PBEsol predicts that ordered Mg0.5Zn0.5Se (space group #26) has a conventional cell volume of 193.9 Å³ and a number of atoms in the cell of 8.
PBE gives NiAu (space group #166) a conventional cell volume (hexagonal axes) of 87.96 Å³, a number of atoms in the cell of 6 and a volume per atom of 14.66 Å³.
GFN1-xTB (tight binding) gives Al4PAs3 (space group #38) a conventional cell volume of 344.6 Å³, a number of formula units Z of 2 and a volume per atom of 21.54 Å³.
r2SCAN+rVV10 predicts that Si3As4O12 (space group #5) has a conventional cell volume (38 atoms) of 549.1 Å³ and a volume per atom of 14.45 Å³.